Computed values

Compound, Space group, Theory, Result
Cs2BaI2Cl2, "I4/mmm, No. 139", r2SCAN+rVV10, dNN(Ba–Cl) 2.94 angstrom; dNN(Ba–I) 3.38 angstrom; dNN(Cs–I) 3.76 angstrom
La3Mn4AmO12, Pm, r2SCAN+U, dNN(Mn–O) 1.95 angstrom; dNN(Am–O) 2.35 angstrom; dNN(La–O) 2.41 angstrom
LaIrIn, "Pnma, No. 62", DFT-r2SCAN, dNN(Ir–In) 2.82 angstrom; dNN(La–Ir) 3.05 angstrom
Sc6P2OS3, "C2/m, No. 12", DFT-r2SCAN, dNN(Sc–O) 2.26 angstrom; dNN(Sc–P) 2.53 angstrom; dNN(Sc–S) 2.57 angstrom
Ti4V2C3S3, "C2/c, No. 15", DFT-r2SCAN, dNN(V–C) 2.09 angstrom; dNN(Ti–C) 2.14 angstrom; dNN(Ti–S) 2.49 angstrom
C8H7N3O2, "P-1, No. 2", r2SCAN+rVV10, dNN(C–H) 1.08 angstrom; dNN(C–O) 1.21 angstrom; dNN(C–N) 1.29 angstrom; minimum C–C interatomic distance 1.39 angstrom
Ba2TmMoO6, "I4/mmm, No. 139", r2SCAN+U, dNN(Mo–O) 1.91 angstrom; dNN(Tm–O) 2.19 angstrom; dNN(Ba–O) 2.94 angstrom
SrNi2Ga2, "P4/nmm, No. 129", DFT-r2SCAN, dNN(Ni–Ga) 2.41 angstrom; dNN(Sr–Ni) 3.18 angstrom
Pd6Ag5Au, "Cmmm, No. 65", DFT-r2SCAN, minimum Ag–Ag interatomic distance 2.82 angstrom; dNN(Ag–Au) 2.82 angstrom; minimum Pd–Pd interatomic distance 2.82 angstrom
MgPd8Ga2, "C2/m, No. 12", DFT-r2SCAN, dNN(Pd–Ga) 2.48 angstrom; dNN(Mg–Pd) 2.60 angstrom
C15H10Cl4N2O5, "P-1, No. 2", r2SCAN+rVV10, dNN(C–Cl) 1.71 angstrom
FrV2SbO8, "P-3, No. 147", DFT-r2SCAN, dNN(V–O) 1.61 angstrom; dNN(Sb–O) 1.97 angstrom; dNN(Fr–O) 3.26 angstrom